Formula; Symmetry; Functional; Result
tetragonal CaY2As2; P4/mbm, #127; r2SCAN; "average volume of calcium atoms by Bader partitioning 15.1 Å³; average volume of yttrium atoms by Bader partitioning 18.2 Å³; average volume of arsenic atoms by Bader partitioning 33.1 Å³"
LiErSe2; R-3m; r2SCAN; "average volume of lithium atoms by Bader partitioning 4.1 Å³; average volume of erbium atoms by Bader partitioning 15.3 Å³; average volume of selenium atoms by Bader partitioning 35.6 Å³"
tetragonal RhPtAl; I4mm, #107; r2SCAN; "average volume of rhodium atoms by Bader partitioning 18.0 Å³; average volume of platinum atoms by Bader partitioning 19.6 Å³; average volume of aluminum atoms by Bader partitioning 4.4 Å³"
Rb3CmV2O8; P-3m1; r2SCAN; "average volume of rubidium atoms by Bader partitioning 25.8 Å³; average Bader volume of Cm 17.3 Å³; average volume of vanadium atoms by Bader partitioning 7.5 Å³; average volume of oxygen atoms by Bader partitioning 17.8 Å³"
orthorhombic BaAgIn3; Cmcm, #63; r2SCAN; "average volume of barium atoms by Bader partitioning 29.0 Å³; average volume of silver atoms by Bader partitioning 26.7 Å³; average volume of indium atoms by Bader partitioning 28.5 Å³"
rhombohedral Tl3ZrF7; R3m, #160; r2SCAN; "average volume of thallium atoms by Bader partitioning 29.6 Å³; average volume of zirconium atoms by Bader partitioning 9.8 Å³; average volume of fluorine atoms by Bader partitioning 15.2 Å³"
cubic ZrTiMnIr; F-43m, #216; r2SCAN; "average volume of zirconium atoms by Bader partitioning 12.4 Å³; average volume of titanium atoms by Bader partitioning 9.8 Å³; average volume of manganese atoms by Bader partitioning 15.2 Å³; average volume of iridium atoms by Bader partitioning 24.6 Å³"
orthorhombic La7Ir2Te2; Imm2, #44; r2SCAN; "average volume of lanthanum atoms by Bader partitioning 27.7 Å³; average volume of iridium atoms by Bader partitioning 35.9 Å³; average volume of tellurium atoms by Bader partitioning 41.2 Å³"
orthorhombic CaCuAsO4; Imma, #74; r2SCAN; "average volume of calcium atoms by Bader partitioning 11.9 Å³; average volume of copper atoms by Bader partitioning 13.6 Å³; average volume of arsenic atoms by Bader partitioning 7.7 Å³; average volume of oxygen atoms by Bader partitioning 14.1 Å³"
orthorhombic Ca4Pd3Au; Pmm2, #25; r2SCAN; "average volume of calcium atoms by Bader partitioning 14.6 Å³; average volume of palladium atoms by Bader partitioning 32.4 Å³; average volume of gold atoms by Bader partitioning 34.1 Å³"
trigonal FrK2At3; P-3m1, #164; r2SCAN+rVV10; "average volume of francium atoms by Bader partitioning 47.7 Å³; average volume of potassium atoms by Bader partitioning 23.8 Å³; average volume of astatine atoms by Bader partitioning 69.6 Å³"
monoclinic K2CuIn3Se6; C2/c, #15; r2SCAN+rVV10; "average volume of potassium atoms by Bader partitioning 22.4 Å³; average volume of copper atoms by Bader partitioning 15.5 Å³; average volume of indium atoms by Bader partitioning 20.7 Å³; average volume of selenium atoms by Bader partitioning 37.2 Å³"
monoclinic AlCl4; C2/m, #12; r2SCAN+rVV10; "average volume of aluminum atoms by Bader partitioning 4.1 Å³; average volume of chlorine atoms by Bader partitioning 28.9 Å³"
tetragonal BaBi4O6Br2; I4/mmm, #139; r2SCAN+rVV10; "average volume of barium atoms by Bader partitioning 23.1 Å³; average volume of bismuth atoms by Bader partitioning 20.9 Å³; average volume of oxygen atoms by Bader partitioning 14.0 Å³; average volume of bromine atoms by Bader partitioning 31.8 Å³"
monoclinic C12H12BrNO5; P2_1, #4; r2SCAN+rVV10; "average volume of carbon atoms by Bader partitioning 9.3 Å³; average volume of hydrogen atoms by Bader partitioning 5.8 Å³; average volume of oxygen atoms by Bader partitioning 15.9 Å³; average volume of nitrogen atoms by Bader partitioning 7.2 Å³; average volume of bromine atoms by Bader partitioning 36.8 Å³"
monoclinic C10H18CaCl2F2N2O4; P2_1, #4; r2SCAN+rVV10; average volume of fluorine atoms by Bader partitioning 16.1 Å³
ZrIn2; Cmmm; r2SCAN; "average volume of zirconium atoms by Bader partitioning 17.9 Å³; average volume of indium atoms by Bader partitioning 24.3 Å³"
monoclinic Ba6RhP2Br3; C2/m, #12; r2SCAN+rVV10; "average volume of barium atoms by Bader partitioning 29.6 Å³; average volume of rhodium atoms by Bader partitioning 38.6 Å³; average volume of phosphorus atoms by Bader partitioning 42.1 Å³; average volume of bromine atoms by Bader partitioning 43.2 Å³"
monoclinic BaZnP; C2/m, #12; r2SCAN+rVV10; "average volume of barium atoms by Bader partitioning 28.3 Å³; average volume of zinc atoms by Bader partitioning 19.8 Å³; average volume of phosphorus atoms by Bader partitioning 33.6 Å³"
monoclinic BiSn3S6; P2_1/m, #11; r2SCAN+rVV10; "average volume of bismuth atoms by Bader partitioning 21.9 Å³; average volume of tin atoms by Bader partitioning 19.2 Å³; average volume of sulfur atoms by Bader partitioning 27.5 Å³"
trigonal CsNi2S3; P-3m1, #164; r2SCAN; "average volume of cesium atoms by Bader partitioning 37.0 Å³; average volume of nickel atoms by Bader partitioning 11.8 Å³; average volume of sulfur atoms by Bader partitioning 24.6 Å³"
tetragonal In2SnBi; P4mm, #99; r2SCAN+rVV10; "average volume of indium atoms by Bader partitioning 25.9 Å³; average volume of tin atoms by Bader partitioning 28.0 Å³; average volume of bismuth atoms by Bader partitioning 30.9 Å³"
tetragonal Hf3Ni4Bi2Sb2; I-42m, #121; r2SCAN; "average volume of hafnium atoms by Bader partitioning 14.8 Å³; average volume of nickel atoms by Bader partitioning 16.6 Å³; average volume of bismuth atoms by Bader partitioning 30.4 Å³; average volume of antimony atoms by Bader partitioning 26.7 Å³"
rhombohedral LuGa(BO3)2; R-3, #148; r2SCAN; "average volume of lutetium atoms by Bader partitioning 11.8 Å³; average volume of gallium atoms by Bader partitioning 6.9 Å³; average volume of boron atoms by Bader partitioning 1.5 Å³; average volume of oxygen atoms by Bader partitioning 12.8 Å³"